When BaScTe3 (C2/m, #12) is calculated with r2SCAN+rVV10, the DOS effective mass md* of the conduction band is 1.6 m0, the effective DOS Nc (T = 300 K) is 5.1e+19 cm^-3, the CB1–CB2 separation is 0.17 eV, the hole mass is 0.88 m0, the density of states effective mass of holes is 2.3 m0 and the effective DOS Nv (T = 300 K) is 8.5e+19 cm^-3.

We ran r2SCAN+rVV10 on Pb4GeTeS4 (R3m, #160) and found that its DOS effective mass md* of the conduction band is 0.40 m0, its effective DOS Nc (T = 300 K) is 6.5e+18 cm^-3, its CB1–CB2 separation is 0.98 eV, its hole mass is 0.19 m0, its density of states effective mass of holes is 0.39 m0 and its effective DOS Nv (T = 300 K) is 6.1e+18 cm^-3.

We ran r2SCAN+U on CaMgCrO4F (C2/c, #15) and found that its DOS effective mass md* of the conduction band is 6.8 m0, its effective DOS Nc (T = 300 K) is 4.4e+20 cm^-3, its separation between the lowest conduction band and the next one of the same spin is 0.88 eV, its hole mass is 13 m0, its density of states effective mass of holes is 19 m0 and its effective DOS Nv (T = 300 K) is 2e+21 cm^-3.

When NiGeIrO6 (P-31c, #163) is calculated with r2SCAN+U, the DOS effective mass md* of the conduction band is 3.4 m0, the effective DOS Nc (T = 300 K) is 1.6e+20 cm^-3, the separation between the lowest conduction band and the next one of the same spin is 0.00 eV, the hole mass is 2.5 m0, the density of states effective mass of holes is 3.4 m0 and the effective DOS Nv (T = 300 K) is 1.6e+20 cm^-3.

When Ag5IO6 (R-3c, #167) is calculated with r²SCAN, the DOS effective mass md* of the conduction band is 0.54 m0, the effective DOS Nc (T = 300 K) is 9.9e+18 cm^-3, the CB1–CB2 separation is 1.23 eV, the hole mass is 2.8 m0, the density of states effective mass of holes is 11 m0 and the effective DOS Nv (T = 300 K) is 9.4e+20 cm^-3.

When K2ScGaBr6 (R-3) is calculated with r2SCAN+rVV10, the DOS effective mass md* of the conduction band is 3.8 m0, the effective DOS Nc (T = 300 K) is 1.9e+20 cm^-3, the CB1–CB2 separation is 0.06 eV, the hole mass is 1.3 m0, the density of states effective mass of holes is 3.2 m0 and the effective DOS Nv (T = 300 K) is 1.4e+20 cm^-3.

We ran r2SCAN+rVV10 on Ca2ErPaSb4 (P2/m, #10) and found that its DOS effective mass md* of the conduction band is 0.59 m0, its effective DOS Nc (T = 300 K) is 1.1e+19 cm^-3, its CB1–CB2 separation is 0.03 eV, its hole mass is 0.61 m0, its density of states effective mass of holes is 0.92 m0 and its effective DOS Nv (T = 300 K) is 2.2e+19 cm^-3.